γ-MoNi$_{3}$ by r²SCAN → λ 0.32, percentage of the electron-phonon coupling constant λ from the three lowest branches 18 %, SC transition temperature (Tc) 0.00 K, anisotropic T$_{c}$ 0.00 K, renormalized Sommerfeld coefficient γ$_{0}$(1 + λ$_{ep}$) 10 mJ/(K² mol of formula units), density of states at the Fermi level for both spins 0.81 per eV per atom
NiZnSb [F$\bar{4}$3m, no. 216] by r²SCAN → λ 0.32, percentage of the electron-phonon coupling constant λ from the three lowest branches 43 %, SC transition temperature (Tc) 0.00 K, anisotropic T$_{c}$ 0.00 K, renormalized Sommerfeld coefficient γ$_{0}$(1 + λ$_{ep}$) 3.3 mJ/(K² mol of formula units), density of states at the Fermi level for both spins 0.36 per eV per atom
CaYPt$_{2}$ [P4/mmm, no. 123] by PBEsol+SOC → λ 0.23, percentage of the electron-phonon coupling constant λ from the three lowest branches 48 %, SC transition temperature (Tc) 0.00 K, anisotropic T$_{c}$ 0.00 K, renormalized Sommerfeld coefficient γ$_{0}$(1 + λ$_{ep}$) 5.0 mJ/(K² mol of formula units), density of states at the Fermi level for both spins 0.43 per eV per atom
ThNiIn [P$\bar{6}$2m, no. 189] by PBEsol+SOC → λ 0.41, percentage of the electron-phonon coupling constant λ from the three lowest branches 31 %, SC transition temperature (Tc) 0.21 K, anisotropic T$_{c}$ 0.30 K, McMillan T$_{c}$ 0.25 K, Allen-Dynes superconducting critical temperature 0.25 K
Ti3NiAl2O [Fd-3m] by r²SCAN → λ 0.40, percentage of the electron-phonon coupling constant λ from the three lowest branches 3 %, SC transition temperature (Tc) 0.52 K, anisotropic T$_{c}$ 0.53 K, McMillan T$_{c}$ 0.58 K, Allen-Dynes superconducting critical temperature 0.59 K
CuAl2-type Ta2Ni [I4/mcm] by PBEsol+SOC → λ 0.62, percentage of the electron-phonon coupling constant λ from the three lowest branches 32 %, SC transition temperature (Tc) 2.8 K, anisotropic T$_{c}$ 3.0 K, McMillan T$_{c}$ 3.1 K, Allen-Dynes superconducting critical temperature 3.2 K [experimental value: superconducting temperature 0.9 K (C16)]
ErNiAl$_{4}$ [Cmcm, no. 63] by r²SCAN → λ 0.34, percentage of the electron-phonon coupling constant λ from the three lowest branches 19 %, superconducting critical temperature T$_{c}$ in the absence of 4f moments 0.00 K, T$_{c}$ (anisotropic gap, no 4f moments) 0.12 K, renormalized Sommerfeld coefficient γ$_{0}$(1 + λ$_{ep}$) 6.8 mJ/(K² mol of formula units), density of states at the Fermi level for both spins 0.36 per eV per atom
YMn6Sn6 [P6/mmm] by GGA-PBEsol → EPC constant λ for minority-spin electrons 0.24, minority-spin transport electron-phonon coupling constant 0.25